Computed values

Compound & Space group & Case & Functional & Result \\
\hline
Al$_{4}$Ga$_{2}$O$_{9}$ & P$\bar{3}$c1 & sodium interstitial & r2SCAN, against HSE06's band edges & position of the defect's donor level below E$_{CBM}$ 0.84 eV; acceptor level above the VBM 5.78 eV; deepest defect level measured from the nearest band edge 0.84 eV \\
Ti$_{4}$Sr$_{3}$BaO$_{12}$ & I4mm & rhodium substituting for titanium & r2SCAN, against HSE06's band edges & position of the defect's donor level below E$_{CBM}$ 2.14 eV; acceptor level above the VBM 1.40 eV; deepest defect level measured from the nearest band edge 1.40 eV; defect PL peak position 1.30 eV; classical capture barrier height in the configuration coordinate diagram 0.66 eV \\